{"formula": "Nb4Al2C", "sg": "No. 227", "xc": "DFT-r2SCAN", "bulk elastic modulus [GPa]": 196}